## NaLaCoWO6 (P21)
r2SCAN+U and HSE06 results
elastic constant C46: -0.9 GPa

## ordered InSb0.25As0.75 (P-43m)
r2SCAN+rVV10 results
elastic constant C11: 78.4 GPa
elastic constant C12: 44.2 GPa
elastic constant C44: 35.0 GPa